Simulation summary

When C2H9MnNO7P2 (Cc, no. 9) is calculated with HSE06, the max abs(m) in Mn atomic spheres is 4.25 μ_B.
When La on Ca's site in CaZrSi2O7 (C2) (in the growth that favours it most) is calculated with r²SCAN with HSE06 band edges (remark: further charges may be stable), the formation energy in the +1 charge state with the Fermi level at the valence band maximum is -3.93 eV and the formation energy in the 0 charge state with the Fermi level at the valence band maximum is 1.19 eV.
When tetragonal Ba2SnO4(001) covered by cubic Ca3SnO(100) is calculated with r²SCAN+rVV10, the W_sep is 0.91 J/m^2, the shortest interatomic distance across the interface is 2.26 Å and the interface dipole barrier is 1.46 eV.
When the scandium indium germanide Sc2InGe2 (P4/mbm, no. 127) is calculated with r2SCAN, the ε′(633 nm) is 5.5 and the imaginary part of the dielectric constant at a wavelength of 633 nm is 28.